{"formula": "Ge1 Ni1 Se1", "sg": "P21/c, #14", "xc": "r2SCAN+rVV10", "magnetic moment [μB per formula unit]": 0.00}
{"formula": "Mg1 N2 Th1", "sg": "P63/mmc, #194", "xc": "DFT (r2SCAN)", "magnetic moment [μB per formula unit]": 0.00}
{"formula": "Mo1 Ni12 Sb3", "sg": "P4/mmm, #123", "xc": "DFT (r2SCAN)", "magnetic moment [μB per formula unit]": 2.71}
{"formula": "V12FeGa3", "sg": "Pmmm", "xc": "DFT (r2SCAN)", "magnetic moment [μB per formula unit]": 2.18}
{"formula": "Al1 F4 Na1", "sg": "P2/c, #13", "xc": "DFT (r2SCAN)", "magnetic moment [μB per formula unit]": 0.00}
{"formula": "Au3 Ni3 Pd2", "sg": "C222, #21", "xc": "WC", "remark": "another spin order may be lower", "magnetic moment [μB per formula unit]": 1.95}
{"formula": "CoAl24B7N32", "sg": "P1", "xc": "PBE0", "remark": "the magnetic order is undecided", "magnetic moment [μB per formula unit]": 4.00}
{"formula": "F4 Fe1 Li1", "sg": "P2/c, #13", "xc": "DFT (r2SCAN)", "magnetic moment [μB per formula unit]": 0.00}
{"formula": "As2 Co1 Cr2 Fe1", "sg": "I-42d, #122", "xc": "DFT (r2SCAN)", "magnetic moment [μB per formula unit]": 3.03}
{"formula": "P2 Pd2 Tl1", "sg": "I4/mmm, #139", "xc": "DFT (r2SCAN)", "magnetic moment [μB per formula unit]": 0.00}
{"formula": "Ba1 F6 Nb1", "sg": "P-1, #2", "xc": "DFT (r2SCAN)", "magnetic moment [μB per formula unit]": 0.00}
{"formula": "B2 Ru3 Th1", "sg": "P6/mmm, #191", "xc": "DFT (r2SCAN)", "magnetic moment [μB per formula unit]": 0.00}
{"formula": "B8 Na1 Y1", "sg": "Cmmm, #65", "xc": "DFT (r2SCAN)", "magnetic moment [μB per formula unit]": 0.00}
{"formula": "Cs1 K1 Se2", "sg": "Pmc21, #26", "xc": "r2SCAN+rVV10", "magnetic moment [μB per formula unit]": 0.00}
{"formula": "Tb2Se3", "sg": "Pnma", "xc": "DFT (r2SCAN)", "remark": "4f moments left out", "magnetic moment [μB per formula unit]": 0.00}
{"formula": "CsCl-type LiPd", "sg": "Pm-3m, #221", "xc": "DFT (PBE)", "magnetic moment [μB per formula unit]": 0.00}